First-principles data

Crystal	Space group	System	Method	Remark	Result
OsAcSrO6	P-31c	-	DFT (r2SCAN)	-	Curie temperature TC 212 K; magnetic transition temperature from mean-field theory (MFT) 269 K; asymptotic Curie temperature 269 K; magnon energy bandwidth 193 meV
chalcopyrite BeSiAs2	-	-	GW (G₀W₀@r²SCAN)	-	calculated minimum direct band gap 1.657 eV
Ta6GeSe11	P31m	middle pair	r²SCAN+D3(BJ)-ATM+SOC	-	density of states N(E) averaged over approximately EF ± 0.4 eV 0.640 states/eV per atom
HgGaAlSeTe3	P1	-	mBEEF	-	formation energy from the elements -0.48 eV per atom
HfGeVO6	P4_2nm	-	r²SCAN+U	-	mean net atomic charge of Hf from Bader analysis 2.75 e; mean net atomic charge of Ge from Bader analysis 2.56 e; mean net atomic charge of V from Bader analysis 2.25 e; mean net atomic charge of O from Bader analysis -1.26 e
Ga3PdRh2Sc3	P-62m	(10-10) facet, 12.4 Å film	r²SCAN+SOC	doubtful: it includes the strain energy of another functional's geometry	surface energy γ 1.80 J m⁻²
Fe2Ba3O5Te	P4/mmm	-	DFT (r2SCAN)	-	mean vibrational wavenumber of the Ba sublattice 106 1/cm; mean vibrational wavenumber of the Fe sublattice 226 1/cm; mean vibrational wavenumber of the O sublattice 338 1/cm; mean vibrational wavenumber of the Te sublattice 94 1/cm
GaBaSiH	P3m1	(11-20) facet	DFT (r2SCAN)	-	VBM depth below vacuum 3.59 eV
Al2Ag3F9	R-3c	-	r²SCAN + SOC	-	VB spin splitting 0.00 meV; linear spin-splitting coefficient for holes 0.00 eV Å; conduction-band spin splitting 0.00 meV; spin-splitting coefficient α for conduction electrons 0.00 eV Å
TaVPt6	P4/mmm	double counting: fixed, bands: pbesol, kelvin: 600	PBEsol+DMFT at 600 K with a fixed double counting	-	spectral weight on magnetic ions normalised to the total at the poorer edge of the DMFT energy gap, assigned 0 if there is no gap or a broad band sets it 0.00 %
RhFe6V	P4/mmm	-	DFT (r2SCAN)	-	cell volume per atom 12.4 A^3/atom
Ni6ZnSb	P-6m2	-	DFT (r2SCAN)	-	magnetic moment 0.00 μB/atom
Ce3Rb2O6	C2/m	-	hybrid DFT (HSE06)	-	calculated spin-resolved band gap (one channel) 5.47 eV
GaAlO3	R32	Al vacancy	hybrid DFT (HSE06)	-	zero-phonon transition energy for electron capture by the q = -2 defect 4.01 eV; relaxation energy for electron capture in charge state -2 1.39 eV; mean phonon energy Eph for capture of an electron by the -2 charge state 67 meV; lower bound to the Huang-Rhys S factor for electron capture at a centre in charge state -2 20.7; classical electron capture barrier for charge state -2 1.24 eV; luminescence band maximum for radiative capture of an electron by the defect with charge -2 2.62 eV
TiK2Br2Cl4	I4/mmm	-	r²SCAN+rVV10	-	me* 2.70 m_e
Al2AgRbCl8	P-3	-	r²SCAN+rVV10	-	principal component of the electric field gradient at the aluminum site 0.033 ×10²¹ V/m²; asymmetry parameter of the electric field gradient at Al 0.00; Al quadrupolar coupling constant CQ (absolute value) 0.117 MHz; highest pure quadrupole resonance frequency of aluminum 0.035 MHz
K3CaMg2H9	P-3m1	-	DFT (r2SCAN)	-	me* in the ab plane 0.58 m_e; electron effective mass along the c axis 0.61 m_e
C15H23AlSi	P-1	-	r²SCAN+rVV10	-	cell volume per atom 9.2 A^3/atom
TiAl3Li2Cs3F18	R3m	-	hybrid DFT (HSE06)	-	calculated smallest valence-to-conduction band separation at the same k-point 7.10 eV
skutterudite IrP3	Im-3	-	HSE06 + SOC	-	thermoelectric power of the undoped crystal at 600 K 408 μV K⁻¹; thermoelectric power of the undoped crystal at 900 K 276 μV K⁻¹
BeP2	P2_1/c	carriers: electrons	a thermal average over PBEsol's bands (fitted to HSE06's)	-	electron conductivity effective mass (HSE06) 0.489 m_e
ZnMgSe2	Pmn2_1	magnesium interstitial	r²SCAN+rVV10 with HSE06 band edges	further charges may be stable	number of unpaired spins in charge state +2 0.00; number of unpaired spins in charge state +1 1
ScKS2	R-3m	-	DFT (r2SCAN)	-	highest polar LO phonon frequency 375 1/cm
NpTl2O2Cl4	C2/m	-	r²SCAN+U	-	local magnetic moment on Np 0.81 Bohr magnetons; local magnetic moment on O -0.04 Bohr magnetons